{"compound": "Fe2Ni9Al", "space_group": "P4/mmm", "method": "r²SCAN+SOC", "total spin magnetisation (μ₀M_spin) [T]": 1.04}
{"compound": "C2 Pt1 U2", "space_group": "I4/mmm, No. 139", "system": "(110) facet, t_film = 9.8 Å", "method": "r2SCAN meta-GGA", "density of electronic states g(E) within roughly 0.2 eV on either side of the Fermi level [states/eV per atom]": 0.948, "spin polarisation near the Fermi level [%]": 59.76, "maximum atom-resolved spin moment [Bohr magnetons]": 1.768}
{"compound": "Br2 F1 Fe1 Tl1", "space_group": "P4/mmm, No. 123", "method": "r²SCAN+U", "electron density-of-states effective mass [m_0]": 0.26, "Nc at 300 K [per cm³]": 3.4e+18, "splitting between the lowest CB and the next like-spin CB [eV]": 0.20, "effective mass of holes [m_0]": 0.52, "mh* (DOS) [m_0]": 0.49, "NV (300 K) [per cm³]": 8.7e+18}
{"compound": "Ba2 Bi3 Zn1", "space_group": "Pmm2, No. 25", "method": "r²SCAN+rVV10", "real dielectric function ε1(633 nm)": 3.5, "absorptive part ε2 of the complex permittivity for 633 nm light": 14}
{"compound": "Br1 Cl1 I1 K3", "space_group": "P2_1/m, No. 11", "method": "r²SCAN+rVV10", "energy above the convex hull [meV/atom]": 31, "atomization energy per atom [eV per atom]": 3.13, "theoretical density [g cm⁻³]": 2.72, "formation energy with SOC [eV per atom]": -1.950}
{"compound": "Y7Pd2Te2", "space_group": "Imm2", "method": "r2SCAN meta-GGA", "total spin mag. moment incl. SO coupling [μB per formula unit]": 0.99}
{"compound": "Ta2Ru", "space_group": "P4/mmm", "method": "r²SCAN+SOC", "density of electronic states g(E) within roughly 0.2 eV on either side of the Fermi level [states/eV per atom]": 0.768}
{"compound": "S9 Se1 Sn4 Ti1", "space_group": "P1, No. 1", "system": "neutral tin antisite on the sulfur site (Sn_{S}) (site 9 of 9), calculated in a cell of 30 atoms", "method": "HSE06+D3(BJ)", "computed widest band gap in the vicinity of the Fermi level [eV]": 0.612, "computed E_LUMO − E_HOMO [eV]": 0.429}
{"compound": "Al2O3", "space_group": "P21/m", "method": "r2SCAN meta-GGA", "number of electrons in occupied 3p states per Al atom": 0.7, "occupied Al 3p band center relative to the valence band maximum [eV]": -4.19, "number of electrons in occupied 2p states per O atom": 5.2, "occupied O 2p band center relative to the valence band maximum [eV]": -3.16}
{"compound": "YMgIn", "space_group": "P-62m", "method": "r2SCAN meta-GGA", "real dielectric function ε1(633 nm)": -4.3, "absorptive part ε2 of the complex permittivity for 633 nm light": 25}
{"compound": "Cs3 S3 Sb1", "space_group": "P2_13, No. 198", "method": "r²SCAN+rVV10", "principal EFG component Vzz at the Sb site [×10²¹ V/m²]": -26.3, "η of the EFG at Sb": 0.00, "absolute value of eQV_zz/h at the antimony nucleus [MHz]": 345, "highest nuclear quadrupole resonance frequency of antimony [MHz]": 104, "principal EFG component Vzz at the S site [×10²¹ V/m²]": 14.8, "η of the EFG at S": 0.11}
{"compound": "Pb1 Sn1 Te2", "space_group": "P4/nmm, No. 129", "system": "2/2 superlattice", "method": "SevenNet-0 (machine-learned potential)", "volume [A^3/atom]": 34.2}
{"compound": "P1 Sn3 Zr5", "space_group": "P6_3/mcm, No. 193", "system": "(0001) facet, terminated by a half layer of Zr2P, with Zr3Sn3 beneath", "method": "r2SCAN meta-GGA", "work function φ [eV]": 3.57}
{"compound": "Fe1 Li2 O8 W2", "space_group": "P-1, No. 2", "method": "r²SCAN+U", "computed minimum direct band gap [eV]": 2.30, "computed SOC-corrected band gap [eV]": 2.22}
{"compound": "A15 V3Pd", "space_group": "Pm-3n", "system": "Ti substituting for V, 1 in 24", "method": "r2SCAN meta-GGA", "substitutional energy [eV]": -0.40}
{"compound": "Cd2 Se1 Te2 Zn1", "space_group": "P3m1, No. 156", "method": "r²SCAN+rVV10", "theoretical density [g cm⁻³]": 5.71, "E_compound − E_competing phases [meV/atom]": 37, "atomization energy per atom [eV per atom]": 2.59}
{"compound": "Ca2Pd6Si", "space_group": "R-3m", "method": "r2SCAN meta-GGA", "modulus of rigidity [GPa]": 25.2, "Young's modulus (Y) [GPa]": 70.6, "negative ratio of transverse to axial strain": 0.40, "theoretical density [g cm⁻³]": 7.89, "incompressibility K [GPa]": 118, "universal anisotropy": 1.9}
{"compound": "Ir1 O3 Pb2", "space_group": "Immm, No. 71", "method": "HSE06 hybrid DFT", "lowest Γ-point phonon frequency excluding acoustic modes (imaginary reported as negative) [cm⁻¹]": -134.3}
{"compound": "O5 Pu1 Rb4", "space_group": "I4/m, No. 87", "method": "r²SCAN+U", "minimum plutonium–oxygen bond distance d_min [Å]": 2.02, "minimum rubidium–oxygen bond distance d_min [Å]": 2.79}
{"compound": "ZnWN2", "space_group": "P63/mmc", "method": "r2SCAN meta-GGA", "computed bandgap energy [eV]": 0.50}
{"compound": "Ca5 Ge3 O11", "space_group": "P-1, No. 2", "system": "oxygen vacancy (V_{O}), Wyckoff site 2i, x = 0.29, y = 0.99, z = 0.1", "method": "r²SCAN with HSE06 band edges", "remark": "further charges may be stable", "full width at half maximum of the emission band at 300 K for electron capture at charge +1 [eV]": 0.71}
{"compound": "LiBaPt2Sn2", "space_group": "P-3m1", "method": "r2SCAN meta-GGA", "real dielectric function ε1(633 nm)": -1.4, "absorptive part ε2 of the complex permittivity for 633 nm light": 12}
{"compound": "In1 Pd2 Zr1", "space_group": "Fm-3m, No. 225", "method": "r²SCAN0", "ΔEf [eV per atom]": -0.91}
{"compound": "Ag2 Pd1 Se2", "space_group": "Immm, No. 71", "method": "PET-OMAD-S (machine-learned potential)", "volume [A^3/atom]": 18.7}